DFT results

r²SCAN predicts that NaGaSiO₄ (P6₃, no. 173) has a r2SCAN gap without SOC of 4.69 eV.
r²SCAN predicts that Fr₂K₅O₂Cl₃ (I4/mmm, no. 139) has a r2SCAN gap without SOC of 1.42 eV.